r²SCAN+rVV10 predicts that tetragonal barium carbide has a cell volume V of 136.5 Å³, a number of formula units Z of 2 and a volume per atom of 22.75 Å³.

r2SCAN gives B3 Ni1 in P2_1 a volume of the conventional unit cell of 616.8 Å³ and a number of atoms in the cell of 80.